Calculated properties

When SrNi2TeO6 (R3) is calculated with r2SCAN+U, the antiferromagnetic-to-paramagnetic transition temperature is 25 K, the T_ord (mean field) is 34 K, the Curie–Weiss temperature is -20 K, the width of the magnon spectrum is 14 meV, the maximum spin-wave velocity is 3.6 km s⁻¹ and the minimum spin-wave velocity is 2.2 km s⁻¹.
We ran DFT (PBEsol) on Ba2Ag4Zn2SiGe (Pmn21) (2 + 2 superlattice) and found that its mean atomic volume is 22.1 Å³ per atom.
We ran r2SCAN meta-GGA on the (110) surface of Au2Er5Sb (I4/mcm) (Er2Sb2-terminated, with 2 Er beneath) and found that its E_vac − EF is 3.19 eV.
When tetragonal LiMnO2 (I41/amd) is calculated with r2SCAN+U, the band gap pressure coefficient is -21.0 meV/GPa, the computed band-gap deformation potential dE_g/d ln V is 2.13 eV, the computed volume deformation potential of the minimum direct band gap is 2.10 eV, the logarithmic derivative of the magnetic moment with respect to volume is 0.13 and the hydrostatic bulk modulus is 101 GPa.
When C7H13Cl2Mo2NO6 (P-1) is calculated with r2SCAN+rVV10, the C 2p electron count per atom (filled states) is 2.7, the mean energy of the filled carbon 2p states measured from the valence band edge is -5.40 eV, the O 2p electron count per atom (filled states) is 4.6, the mean energy of the filled oxygen 2p states measured from the valence band edge is -4.08 eV, the Cl 3p electron count per atom (filled states) is 5.5 and the mean energy of the filled chlorine 3p states measured from the valence band edge is -2.28 eV.
When Au2PdTi2 (Cmcm) is calculated with r2SCAN meta-GGA, the avg. Bader charge (Ti) is 1.39 e, the avg. Bader charge (Pd) is -1.17 e and the avg. Bader charge (Au) is -0.81 e.
We ran r2SCAN meta-GGA on O2Ti (C2/m) and found that its energy above the convex hull is 48 meV atom⁻¹, its cohesive energy of the solid is 6.73 eV atom⁻¹ and its mass density is 4.03 g/cm^3. In the lab, O2Ti (phase not stated) shows a cohesive energy of 436 kcal/mol (298 K) and a density of 4.26 g/cm³.
We ran r2SCAN meta-GGA on Cd4HgTe5 (R3m) and found that its bulk modulus B is 40 GPa.
When HfO5Y2 (Pnma) is calculated with HSE06 hybrid DFT, the κL along a at room temperature (HSE06, BTE) is 6.01 W m-1 K-1, the BTE-calculated LTC along the b axis at room temperature using HSE06 is 7.99 W m-1 K-1, the κL,c (300 K, BTE, HSE06) is 6.96 W m-1 K-1, the Λ at κ_cum/κL = 0.5 (HSE06 phonon BTE, 300 K) is 37.5 nm, the orientation-averaged phonon thermal conductivity at room temperature excluding phonon-isotope scattering (BTE with the HSE06 hybrid functional) is 7.03 W m-1 K-1 and the 4ph share of heat-carrying phonon scattering at room temperature in HSE06 is 4.4 %.
When B2Ba2CaO6 (R-3m) is calculated with r2SCAN meta-GGA, the hole effective mass in the ab plane is 1.3 mₑ and the hole effective mass along [001] is 7.4 mₑ.
When Er3AlC (Pm-3m) is calculated with r2SCAN meta-GGA, the shear modulus of elasticity is 75.2 GPa, the Young's modulus is 176 GPa, the Poisson ratio (ν) is 0.17, the mass density is 8.08 g/cm^3, the hydrostatic bulk modulus is 89.9 GPa and the AU is 0.04.
We ran r2SCAN meta-GGA on F4HKOTe (P21) and found that its max. EO coefficient rij is 1.71 pm/V, its largest product of the cubed refractive index and the Pockels coefficient is 5.61 pm/V and its largest n³r divided by the dielectric constant along the field is 0.79 pm/V.
When CCsFO3Pb2Po (R3m) is calculated with HSEsol, the total magnetic moment per atom is 0.00 Bohr magnetons per atom.
When CaIn4Pd2Sr (Amm2) is calculated with r2SCAN meta-GGA, the minimum Pd–In interatomic distance is 2.76 Å, the minimum Ca–Pd interatomic distance is 2.98 Å and the minimum Sr–Pd interatomic distance is 2.99 Å.
When Si6Tc7U4 (Im-3m) is calculated with r2SCAN meta-GGA, the shear modulus of elasticity is 102 GPa and the Young's modulus is 258 GPa.
When Rb4TlLa3S8 (R-3m) is calculated with r2SCAN+rVV10, the energy above the convex hull is 54 meV atom⁻¹, the cohesive energy of the solid is 4.47 eV atom⁻¹, the mass density is 4.29 g/cm^3 and the formation energy E_f calculated with spin–orbit coupling (SOC) is -1.784 eV atom⁻¹.